Cu3Au5 (Cmmm, no. 65); r2SCAN; average volume per atom: 15.4 Å³ per atom
CaIn2TiO6 (R3); r2SCAN; maximum thickness-shear electromechanical coupling coefficient k²: 5.9 %; highest e_31,f under substrate clamping: 1.15 C m⁻²; maximum harvesting FOM (e_31,f)²/(ε_0ε_r): 8.7 GPa
CoPd (Pmma); r2SCAN; average volume per atom: 13.1 Å³ per atom
Lu3O4Br (Cmcm, no. 63); r2SCAN; effective mass of electrons: 0.38 m₀
Fe2NiPt2Al (P2/m, no. 10), (0 0 1) face; r2SCAN; E_vac − E_F: 4.79 eV
YPdGa (P-62m); r2SCAN; ε′(633 nm): -1.1; imaginary part of the dielectric function at 633 nm: 15
TmZn12 (I4/mmm, no. 139); r2SCAN; bulk resistivity at room temperature: 10.0 μΩ·cm
CaTa4S8 (P63/mmc, no. 194); r2SCAN; E_form: -1.47 eV atom⁻¹